{"formula": "La3Cu2Sn2(100)", "sg": "Immm", "case": "slab thickness = 4.4 Å", "xc": "r²SCAN", "mean distance to the nearest neighbour [Å]": 2.772, "distance between the film's outermost nuclei [Å]": 2.969, "shortest distance between two atoms [Å]": 2.517}
{"formula": "Zr4Ti2BSb2", "sg": "Amm2", "case": "+2% biaxial strain in (100), no Poisson relaxation", "xc": "r²SCAN", "mean distance to the nearest neighbour [Å]": 2.714, "shortest distance from Zr to its first shell of neighbours [Å]": 2.579, "longest distance from Zr to its first shell of neighbours [Å]": 3.131}
{"formula": "Sr2CaP4(010)", "sg": "Fdd2", "case": "slab thickness = 8.6 Å", "xc": "HSE06", "mean distance to the nearest neighbour [Å]": 2.556, "distance between the film's outermost nuclei [Å]": 7.087, "shortest distance between two atoms [Å]": 2.209}
{"formula": "Hf3ZrPd4Ge4", "sg": "Pm", "case": "+1% biaxial strain in the (001) plane, other dimensions held", "xc": "r²SCAN", "mean distance to the nearest neighbour [Å]": 2.621, "shortest distance from Hf to its first shell of neighbours [Å]": 2.775, "longest distance from Hf to its first shell of neighbours [Å]": 3.512}
{"formula": "Au2AgSn3In2", "sg": "C222", "case": "constrained to the Au2Ni3AgIn2 lattice", "xc": "PBEsol", "mean distance to the nearest neighbour [Å]": 2.727, "mean distance from the Sn site to its 12 nearest neighbours [Å]": 2.779}
{"formula": "hexagonal potassium bismuthide(0001)", "sg": "P6_3/mmc", "case": "slab thickness = 5.4 Å", "xc": "HSE06", "mean distance to the nearest neighbour [Å]": 3.619, "distance between the film's outermost nuclei [Å]": 3.665, "shortest distance between two atoms [Å]": 3.573}
{"formula": "TaIr2Co", "sg": "Amm2", "case": "on the lattice of MoIr2Co", "xc": "r²SCAN", "mean distance to the nearest neighbour [Å]": 2.634, "mean distance from the Ta site to its 12 nearest neighbours [Å]": 2.695}
{"formula": "TiNi2Si", "sg": "P6_3/mmc", "case": "constrained to the ScNi2Si lattice", "xc": "r²SCAN", "mean distance to the nearest neighbour [Å]": 2.429, "mean distance from the Ti site to its 8 nearest neighbours [Å]": 2.666}
{"formula": "Zn2Hg2STe3", "sg": "R3m", "case": "on the lattice of Cd2Hg2STe3", "xc": "PBEsol", "mean distance to the nearest neighbour [Å]": 2.650, "mean distance from the Zn site to its 4 nearest neighbours [Å]": 2.693}
{"formula": "YPd2Al", "sg": "P63/mmc", "case": "+3.38% shear strain between [11-20] and [1-100]", "xc": "r²SCAN", "mean distance to the nearest neighbour [Å]": 2.663, "shortest distance from Al to its first shell of neighbours [Å]": 2.570, "longest distance from Al to its first shell of neighbours [Å]": 2.651}
{"formula": "alpha-oxygen (O)", "case": "initial structure: C2/c", "xc": "rVV10", "remark": "doubtful", "mean distance to the nearest neighbour [Å]": 1.228, "lattice constant a [Å]": 4.134, "lattice constant b [Å]": 5.292, "lattice constant c [Å]": 3.357}
{"formula": "Cu2ZnGeSe3Te", "sg": "Cm", "case": "constrained to the Cu2CdGeSe3Te lattice", "xc": "r²SCAN", "mean distance to the nearest neighbour [Å]": 2.474, "mean distance from the Zn site to its 4 nearest neighbours [Å]": 2.588}
{"formula": "VRh3", "sg": "Pm-3m", "case": "(111) surface, 6.5 Å film", "xc": "r²SCAN", "mean distance to the nearest neighbour [Å]": 2.585, "distance between the film's outermost nuclei [Å]": 4.240, "shortest distance between two atoms [Å]": 2.565}
{"formula": "CoPt5Ni6(001)", "sg": "Immm", "case": "slab thickness = 11.2 Å", "xc": "r²SCAN", "mean distance to the nearest neighbour [Å]": 2.525, "distance between the film's outermost nuclei [Å]": 9.412, "shortest distance between two atoms [Å]": 2.436}
{"formula": "GaAl4N5", "sg": "Immm", "case": "(001) surface, 21.7 Å film", "xc": "HSE06", "mean distance to the nearest neighbour [Å]": 1.989, "distance between the film's outermost nuclei [Å]": 20.09, "shortest distance between two atoms [Å]": 1.891}
{"formula": "potassium calcium bromide(10-11)", "sg": "R-3", "case": "slab thickness = 12.5 Å", "xc": "HSE06", "mean distance to the nearest neighbour [Å]": 2.924, "distance between the film's outermost nuclei [Å]": 12.18, "shortest distance between two atoms [Å]": 2.746}